DFT results

AlSc3 (P63/mmc, #194)
functional: a learned potential, Reuss's bound at 300 K, on a structure that the potential relaxed and DFT didn't
Reuss bulk modulus at 300 K by a learned potential: 65.8 GPa